First-principles data

With r2SCAN + SOC, we obtain for conduction-band electrons in kesterite SnZnAg2Te4 (remark: The undoped crystal's own electrons and holes change the coefficient by 10 μV/K or more up to 10¹⁸ per cm³ at 600 K and up to 10¹⁹ at 900 K, and the second set's often at heavier doping and lower temperature too. Those values hang on the gap, and on giving electrons and holes the same relaxation time. r2SCAN usually makes a gap too narrow. HSE06 gives these bands a gap of 0.69 eV) a peak relaxation-time-normalized power factor at 300 K with S at least 100 μV K⁻¹ in absolute value of 4.1 ×10¹⁰ W/(m K² s).
Calculations on calcium lanthanum sulfide (I-42d, no. 122) (at 300 kelvin) with r²SCAN yield a median MFP of heat-carrying phonons of 20 nm, a median speed of heat-carrying phonons of 2.5 km/s and a median phonon lifetime (heat-carrying modes) of 7.2 ps.
With r²SCAN, we obtain for PdNiCaP2 (I-4m2, no. 119) a DOS(EF) of 0.41 per eV per atom.
Calculations on Rb4Re2O9 (P1) with r²SCAN yield a bulk modulus K of 23 GPa.
With r²SCAN, we obtain for Al6VZr (P4/mmm, no. 123) a volume per atom of 16 A^3/atom.
Calculations on a disordered solid solution of Mn3Ag0.75Cu0.25N (Pm-3m, no. 221) with r²SCAN yield an enthalpy of mixing of 1.7 meV/atom, a regular solution parameter Ω of 0.045 eV per shared site, a net spin magnetic moment per atom of 2.18 Bohr magnetons per atom, a density ρ of 7.13 g/cc and an excess volume relative to Vegard's law of 0.2 %.
With r²SCAN, we obtain for a disordered solid solution of GaN1−xSbx (x = 0.062) (P6_3mc, no. 186) a formation energy from the elements of -0.5 eV atom⁻¹.
With r2SCAN+rVV10, we obtain for the (11-26) surface of ZnReCl6 (P-31c) a surface energy σ of 0.2 J m-2.